Computed values

According to N12, RbAlO2 (rubidium aluminate) (I-42d, tetragonal) has a cell volume V of 243.8 Å³ and a number of atoms in the cell of 16.

At the r2SCAN level, cubic CsO4Cl shows a cell volume V of 486.6 Å³ and a number of formula units Z of 4.

At the r2SCAN level, Nb3Te4 (P63/m) shows a cell volume V of 370.6 Å³, a number of atoms in the cell of 14 and a volume per atom of 26.47 Å³.

According to r²SCAN+rVV10, ThPbI6 (P-31c, trigonal) has a cell volume V of 709.8 Å³ and a number of atoms in the cell of 16.

At the r²SCAN+rVV10 level, Cu2Mo2S5 (P-1, triclinic) shows a cell volume V (72 atoms) of 1231 Å³.

According to r2SCAN, LaBiAl2O6 (P-3m1, trigonal) has a cell volume V (Z = 1) of 131.8 Å³.

According to rVV10, HfTi2S6 (R-3, rhombohedral) has a cell volume V (hexagonal axes, 27 atoms) of 557.3 Å³.

According to r²SCAN+D3(BJ), C18Cl12 (C2/c) has a cell volume V (120 atoms) of 2220 Å³.

According to r2SCAN, La2Mg4RuIr (Amm2, orthorhombic) has a cell volume V (Z = 2) of 369.8 Å³ and a volume per atom of 23.11 Å³.

According to HSE06, La4NiO8 (Cmmm) has a cell volume V of 355.7 Å³, a number of formula units Z of 2 and a volume per atom of 13.68 Å³.

According to PBE, ErScIr4Si4 (Pmma) has a cell volume V (20 atoms) of 327.4 Å³.

At the PET-MAD-S 1.6 (machine-learned potential) level, In2PN (P3m1, trigonal) shows a cell volume V (12 atoms) of 242.5 Å³.

At the r2SCAN level, Cu6ZnAl (P-6m2, hexagonal) shows a cell volume V of 95.76 Å³, a number of formula units Z of 1 and a volume per atom of 11.97 Å³.

At the MACE-MPA-0 (machine-learned potential) level, Ba2Pt2Au2BiAsP2 (P4mm, tetragonal) shows a cell volume V of 227.8 Å³, a number of formula units Z of 1 and a volume per atom of 22.78 Å³.

According to r2SCAN, Pt3CuAl8 (P4/mmm) has a cell volume V of 202.0 Å³, a number of formula units Z of 1 and a volume per atom of 16.83 Å³.

According to r2SCAN, AlS4 (I41/amd, tetragonal) has a cell volume V of 501.8 Å³ and a number of atoms in the cell of 20.